First-principles data

[r2SCAN+rVV10] amorphous silicon lanthanum aluminum oxide (Si0.67La0.19Al0.14O1.835) (remark: a learned potential made the glass; this method failed its lab check; its conductivities tend to be low): Allen-Feldman thermal conductivity at 300 K = 0.737 W/(m K), thermal diffusivity at 300 K = 0.401 mm²/s
[r2SCAN] tetragonal BaNd2MnS5 (space group I4/mcm): band centre from the valence band top (filled shells, S 3p) = -2.43 eV